{"compound": "Cl₃FRb₄", "space_group": "Pm3̄m", "method": "DFT-PBE", "computed electronic band gap [eV]": 4.40}